Calculated properties

1. tetragonal ZrOS [P4/nmm], electrons: r²SCAN+SOC S at carrier concentration 1e+18 cm⁻³ and T = 300 K -395 μV K⁻¹, S at carrier concentration 1e+19 cm⁻³ and T = 300 K -205 μV K⁻¹, S at carrier concentration 1e+20 cm⁻³ and T = 300 K -64 μV K⁻¹
2. NiRhTe4 [P21/c], double counting: fixed, bands: r2scan, kelvin: 600: r²SCAN+DMFT at 600 K with a fixed double counting magnetic-ion character at the poorer band edge in DMFT, set to 0 if gapless or if a wide band determines the gap 0.00 %
3. MoTaBa2N5 [Cmc21, #36]: HSE06 calculated direct gap Eg^dir 2.66 eV, calculated Eg (with SOC) 2.35 eV, calculated min. direct gap (incl. SOC) 2.61 eV
4. LaZnGa [P63/mmc]: PET-OMat-S (machine-learned potential) formation energy per atom -0.54 eV per atom
5. PbFrF5 [Imma, #74]: r2SCAN effective mass of electrons 0.86 m0
6. AuBa3 [Cmcm, #63]: r²SCAN+rVV10 net magnetic moment μ 0.13 μB/atom
7. GaIrRhSc [F-43m, #216]: r2SCAN 3d-projected local density of states at the Fermi level per eV per scandium atom 0.092, 4d-projected local density of states at the Fermi level per eV per rhodium atom 0.14, 5d-projected local density of states at the Fermi level per eV per iridium atom 0.11, 4s-projected local density of states at the Fermi level per eV per gallium atom 0.003, 4p-projected local density of states at the Fermi level per eV per gallium atom 0.071
8. CuRuMg2 [P4/mmm, #123], (110)-plane biaxial strain: +1%: PBEsol atomic volume 14.9 A^3/atom
9. PdNdKO3 [C2/m, #12]: r²SCAN shifted to the HSE06 gap (remark: 4f levels left out) calculated blueshift of the absorption onset from the bandgap 0.62 eV, direct-transition absorption onset at α = 10 × 10⁴ cm⁻¹ 3.48 eV, direct optical absorption coefficient α at λ = 589 nm 0.00 per μm, photovoltaic efficiency limit of a 0.5 μm film from direct optical transitions 3.7 %
10. TiRhMnSe4 [Cm, #8]: r2SCAN 3d-projected local density of states at the Fermi level per eV per manganese atom 0.20, 4d-projected local density of states at the Fermi level per eV per rhodium atom 0.60, 3d-projected local density of states at the Fermi level per eV per titanium atom 0.60, 4p-projected local density of states at the Fermi level per eV per selenium atom 0.14
11. Ga2ZnGeAs4 [I-42m, #121]: AFQMC on cohesion (with the RPA's size correction) AFQMC cohesive energy 3.201 eV per atom, correlation fraction of the cohesive energy (E_coh^corr/E_coh) 52 %
12. CdAg2GeO4 [I-4, #82], p-type transport: r²SCAN+SOC (remark: The undoped crystal's own electrons and holes change the coefficient by 10 μV/K or more up to 10²⁰ per cm³ at 300 K, up to 10²⁰ at 600 K and up to 10²¹ at 900 K, and the second set's often at heavier doping and lower temperature too. Those values, of which some even have their sign reversed, hang on the overlap, and on giving electrons and holes the same relaxation time. r2SCAN can close a real gap. HSE06 gives these bands a gap of 0.83 eV) S at carrier concentration 1e+18 cm⁻³ and T = 600 K -40 μV K⁻¹, S at carrier concentration 1e+19 cm⁻³ and T = 600 K -35 μV K⁻¹, S at carrier concentration 1e+20 cm⁻³ and T = 600 K 20 μV K⁻¹, S at carrier concentration 1e+21 cm⁻³ and T = 600 K 85 μV K⁻¹
13. ferroelectric orthorhombic HfO2, scandium atom occupying a hafnium lattice site paired with a fluorine atom occupying an oxygen lattice site (ScHf–FO): PBE0 binding energy (F_O⁺ + Sc_Hf⁰ -> (F_O–Sc_Hf)⁺, energy released on pairing) 0.28 eV, binding energy (F_O⁺ + Sc_Hf⁻ -> (F_O–Sc_Hf)⁰, energy released on pairing) 0.51 eV, binding energy (F_O⁻ + Sc_Hf⁻ -> (F_O–Sc_Hf)²⁻, energy released on pairing) 0.25 eV
14. ZrAc2Cs2Se6 [C2/m, #12], magnesium atom occupying an actinium lattice site (MgAc), Δμ at the growth limit of lowest defect ΔHf: r²SCAN+rVV10 with HSE06 band edges formation energy at the VBM for charge state +3 -0.22 eV, formation energy at the VBM for charge state +2 0.18 eV, formation energy at the VBM for charge state +1 0.38 eV, formation energy at the VBM for charge state 0 0.96 eV, formation energy at the VBM for charge state -1 2.02 eV
15. Al5Ca4Si6 [Cmc21, #36]: r2SCAN DOS at the Fermi level 0.20 per eV per atom
16. GaAu2Sc [P63/mmc, #194]: r2SCAN CIELAB lightness 72, CIELAB red-green coordinate a* 2, CIELAB b* -6, CIELAB chroma C* 6
17. ScSr3P3 [P21/c, #14], phosphorus self-interstitial (P_i): r²SCAN+rVV10 with HSE06 band edges (remark: further charges may be stable) E_ZPL (electron capture, initial charge +3) 1.93 eV, relaxation energy E_rel (electron capture, initial charge +3) 0.65 eV, mean phonon energy ħω for electron capture at q = +3 25 meV, Huang–Rhys factor S (lower bound, electron capture, q = +3) 25.9, classical NMP barrier (e⁻ capture, initial charge state +3) 0.63 eV, PL band maximum ħω_max for radiative capture of a CBM electron in charge state +3 1.28 eV
18. SrS3 [Aea2], holes: HSE06+SOC S at carrier concentration 1e+18 cm⁻³ and T = 600 K 543 μV K⁻¹, S at carrier concentration 1e+19 cm⁻³ and T = 600 K 346 μV K⁻¹, S at carrier concentration 1e+20 cm⁻³ and T = 600 K 163 μV K⁻¹, S at carrier concentration 1e+21 cm⁻³ and T = 600 K 49 μV K⁻¹
19. 4H-GaSe, 300 K: r²SCAN+rVV10 phonon frequency below which 50% of the heat is carried 53 cm-1, phonon frequency below which 90% of the heat is carried 102 cm-1
20. scheelite-type MoCaO4 [I41/a, #88], terbium atom occupying a calcium lattice site (TbCa): HSE06 (remark: further charges may be stable; 4f levels left out) donor level (+/0) above Ev 4.39 eV, donor ionization energy (+/0) 0.67 eV
21. ordered Mg0.5Hg0.5Te [P-4m2, #115], conduction-band electrons: HSE06+SOC S at carrier concentration 1e+18 cm⁻³ and T = 300 K -215 μV K⁻¹, S at carrier concentration 1e+19 cm⁻³ and T = 300 K -73 μV K⁻¹, S at carrier concentration 1e+20 cm⁻³ and T = 300 K -39 μV K⁻¹
22. Cu2AlSe2S [Cc]: r2SCAN ρλ product along the least favorable axis 37.4 ×10⁻¹⁶ Ω m²
23. In2Au5 [C2/c, #15]: r2SCAN principal EFG component Vzz at the In site 4.82 ×10²¹ V/m², EFG asymmetry (In) 0.88, absolute value of the nuclear quadrupole coupling constant of indium 90.0 MHz, highest ν_NQR(In) 14.0 MHz
24. CuLaSrTe3 [Pnma, #62]: r²SCAN+rVV10 shifted to the HSE06 gap calculated blueshift of the absorption onset from the bandgap 0.50 eV, direct-transition absorption onset at α = 10 × 10⁴ cm⁻¹ 2.84 eV, direct optical absorption coefficient α at λ = 589 nm 3.5 per μm, photovoltaic efficiency limit of a 0.5 μm film from direct optical transitions 17.7 %